Task: estimate the r²SCAN result for tetragonal TaPd₆Bi (P4/mmm, #123).
Answer: unit cell volume (Z = 1) 130.6 Å³

Task: estimate the r²SCAN result for orthorhombic ordered Ba₂Ge₀.₅Si₀.₅S₄ (Pmc2₁, #26).
Answer: unit cell volume 757.1 Å³ and number of atoms in the cell 28

Task: estimate the r²SCAN result for triclinic ordered Si₀.₅Ge₀.₅O₂ (P1, #1).
Answer: unit cell volume (12 atoms) 215.6 Å³

Task: estimate the r²SCAN result for hexagonal Mg₄RhPdSi₂ (P6̄m2, #187).
Answer: unit cell volume 134.9 Å³ and number of formula units Z 1

Task: estimate the MACE-MPA-0 (machine-learned potential) result for PtZn7Cd (Fmm2).
Answer: unit cell volume (36 atoms) 551.3 Å³ and volume per atom 15.32 Å³

Task: estimate the PET-OMAD-S (machine-learned potential) result for cubic AlYAg₂ (Fm3̄m, #225).
Answer: unit cell volume 305.9 Å³ and number of atoms in the cell 16

Task: estimate the PBEsol result for Al6P5As (P3m1).
Answer: unit cell volume 250.3 Å³ and number of formula units Z 1

Task: estimate the rev-vdW-DF2 result for monoclinic Zr₃SSe₅ (Cm, #8).
Answer: unit cell volume (Z = 2) 445.1 Å³

Task: estimate the PET-OMAD-S (machine-learned potential) result for monoclinic Ca₄SnPbTe₆ (C2/m, #12).
Answer: unit cell volume (Z = 2) 762.4 Å³ and volume per atom 31.77 Å³

Task: estimate the rigid-ion Morse (force field) result for orthorhombic Ca₂ZnO₃ (Immm, #71).
Answer: unit cell volume (Z = 2) 152.2 Å³ and volume per atom 12.68 Å³

Q: What does PET-OMat-S (machine-learned potential) give for rhombohedral MnRuPt₄Al₂ (R3̄m, #166)?
A: The unit cell volume (hexagonal axes) is 360.3 Å³ and the number of formula units Z is 3.

Task: estimate the rev-vdW-DF2 result for GeSb2Se4 (R3m).
Answer: unit cell volume (hexagonal axes, Z = 3) 544.1 Å³ and volume per atom 25.91 Å³

Q: What does SevenNet-l3i5 (machine-learned potential) give for In2GaAl3P6 (P31m)?
A: The unit cell volume is 270.9 Å³ and the number of formula units Z is 1.

Task: estimate the HISS result for cubic RuCo₂Ga (Fm3̄m, #225).
Answer: unit cell volume 208.6 Å³ and number of formula units Z 4

Q: What does PBEsol give for RuTi (R-3m)?
A: The unit cell volume (hexagonal axes) is 84.65 Å³ and the number of formula units Z is 3.

Q: What does r²SCAN give for TlAcW2O8 (C2/c)?
A: The unit cell volume (Z = 4) is 724.8 Å³.

Q: What does r²SCAN+U+rVV10 give for monoclinic NiCoSnO₅ (Cc, #9)?
A: The unit cell volume is 316.8 Å³ and the number of atoms in the cell is 32.

Q: What does r²SCAN give for monoclinic Rb₄PrBi(IO₃)₁₀ (C2, #5)?
A: The unit cell volume is 1612 Å³ and the number of formula units Z is 2.

Task: estimate the r²SCAN result for hexagonal Mg₃Rh₃Ga₂B (P6̄2m, #189).
Answer: unit cell volume 126.6 Å³ and number of formula units Z 1

Q: What does PET-OMAD-S (machine-learned potential) give for stannite Cu₂CdSiTe₄ (I4̄2m, #121)?
A: The unit cell volume (16 atoms) is 439.4 Å³.

Q: What does PBE give for 2H-carborundum?
A: The unit cell volume (Z = 2) is 42.49 Å³.

Q: What does r²SCAN give for rhombohedral Ti₄GeC₂O (R3̄m, #166)?
A: The unit cell volume (hexagonal axes) is 280.3 Å³ and the number of formula units Z is 3.

Task: estimate the PET-OMat-S (machine-learned potential) result for W3Ta4 (R3m).
Answer: unit cell volume (hexagonal axes) 374.3 Å³ and number of atoms in the cell 21

Task: estimate the r²SCAN result for TiIr2Cu (P4/mmm).
Answer: unit cell volume (4 atoms) 54.78 Å³